Computed values

Ba3Er2P4S16 (space group Pbcn) by PBE0 → formation energy from the elements -1.34 eV per atom
ZnPtRh (space group No. 6) by DFT (r2SCAN) → formation energy from the elements -0.34 eV per atom
AsSF (space group P21/m) by r2SCAN+rVV10 → formation energy from the elements -1.06 eV per atom
CdInScSe₃ (space group No. 63) by DFT (r2SCAN) → formation energy from the elements -1.08 eV per atom
Ni₂CuBiO₆ (space group No. 1) by r2SCAN+U+rVV10 → formation energy from the elements -0.95 eV per atom
NbTiCN (space group No. 164) by DFT (r2SCAN) → formation energy from the elements -1.02 eV per atom
Mg₃Si₂ (space group No. 127) by DFT (r2SCAN) → formation energy from the elements -0.06 eV per atom
AuLiTi (space group No. 107) by DFT (r2SCAN) (remark: not the ground state) → formation energy from the elements -0.25 eV per atom